DFT results

## Sr$_8$Mg (I4/mmm, #139)
r2SCAN results
volume: 51.8 Å³/atom

## C2/m Nb6C5(11-1) on I41md NbP(101)
r2SCAN+rVV10 results
work of separation: 3.34 J/m²
shortest distance across: 2.35 Å
contact potential: -1.82 eV